Calculated properties

## Ba2SnBiO6 in Fm-3m
r²SCAN results
volume of the unit cell (Z = 4): 619.3 Å³
volume per atom: 15.48 Å³